DFT (LDA) run on hexagonal trisodium bismuthide (P63/mmc, hexagonal), (0001)-oriented surface, 4.8 Å thin film finished: surface ionization energy = 2.47 eV
DFT-r2SCAN run on tetragonal CsFe2AsS (I4mm, tetragonal) finished: enthalpy of formation = -0.62 eV per atom